DFT results

r²SCAN+rVV10 predicts that Ge2SiAs3 in C2/m (at a temperature of 600 K) has a phonon thermal conductivity in the a direction inside one 100 nm grain of 1.4 W/mK, a lattice thermal conductivity along the b axis within a single 100 nm grain of 9.8 W/mK and an intragranular κ_lat along the c axis (grain size 100 nm) of 2.0 W/mK.
r²SCAN gives Zn2GeO4 in P4122 (at a temperature of 300 K) a phonon thermal conductivity in the a direction inside one 100 nm grain of 4.8 W/mK, a lattice thermal conductivity along the b axis within a single 100 nm grain of 4.8 W/mK and an intragranular κ_lat along the c axis (grain size 100 nm) of 5.3 W/mK.
r²SCAN+rVV10 predicts that Cs3SbS4 in Pnma (at a temperature of 300 K) has a phonon thermal conductivity in the a direction inside one 100 nm grain of 0.26 W/mK, a lattice thermal conductivity along the b axis within a single 100 nm grain of 0.29 W/mK and an intragranular κ_lat along the c axis (grain size 100 nm) of 0.25 W/mK.
r²SCAN gives BaSiO3 in C2/c (at a temperature of 300 K) a phonon thermal conductivity in the a direction inside one 100 nm grain of 1.7 W/mK, a lattice thermal conductivity along the b axis within a single 100 nm grain of 1.6 W/mK and an intragranular κ_lat along the c axis (grain size 100 nm) of 2.0 W/mK.
r²SCAN gives Na3Ca2TaO6 in Fddd (at a temperature of 300 K) a phonon thermal conductivity in the a direction inside one 100 nm grain of 3.3 W/mK, a lattice thermal conductivity along the b axis within a single 100 nm grain of 3.0 W/mK and an intragranular κ_lat along the c axis (grain size 100 nm) of 2.7 W/mK.
r²SCAN predicts that SnIrSe in P21/c (at 300 K) has a phonon thermal conductivity in the a direction inside one 100 nm grain of 6.5 W/mK, a lattice thermal conductivity along the b axis within a single 100 nm grain of 6.7 W/mK and an intragranular κ_lat along the c axis (grain size 100 nm) of 6.3 W/mK.
r²SCAN+U predicts that Cr2SnTeO8 in Cmmm (at 300 K) has a phonon thermal conductivity in the a direction inside one 100 nm grain of 16 W/mK, a lattice thermal conductivity along the b axis within a single 100 nm grain of 13 W/mK and an intragranular κ_lat along the c axis (grain size 100 nm) of 24 W/mK.
r²SCAN predicts that MgCdS2 in I41/amd (at a temperature of 300 K) has a phonon thermal conductivity in the a direction inside one 100 nm grain of 2.3 W/mK, a lattice thermal conductivity along the b axis within a single 100 nm grain of 2.3 W/mK and an intragranular κ_lat along the c axis (grain size 100 nm) of 1.6 W/mK.
r²SCAN+rVV10 gives Ho2Se3 in Fddd (at a temperature of 600 K) a phonon thermal conductivity in the a direction inside one 100 nm grain of 1.1 W/mK, a lattice thermal conductivity along the b axis within a single 100 nm grain of 1.0 W/mK and an intragranular κ_lat along the c axis (grain size 100 nm) of 1.1 W/mK.
r²SCAN predicts that CoP2 in P21/c (at a temperature of 300 K) has a phonon thermal conductivity in the a direction inside one 100 nm grain of 27 W/mK, a lattice thermal conductivity along the b axis within a single 100 nm grain of 34 W/mK and an intragranular κ_lat along the c axis (grain size 100 nm) of 30 W/mK.
r²SCAN predicts that Sr5NbN5 in Pbcm (at 600 K) has a phonon thermal conductivity in the a direction inside one 100 nm grain of 1.3 W/mK, a lattice thermal conductivity along the b axis within a single 100 nm grain of 1.3 W/mK and an intragranular κ_lat along the c axis (grain size 100 nm) of 1.5 W/mK.
r²SCAN predicts that Zn2SnSiN4 in Pmn21 (at a temperature of 600 K) has a phonon thermal conductivity in the a direction inside one 100 nm grain of 7.7 W/mK, a lattice thermal conductivity along the b axis within a single 100 nm grain of 5.9 W/mK and an intragranular κ_lat along the c axis (grain size 100 nm) of 7.8 W/mK.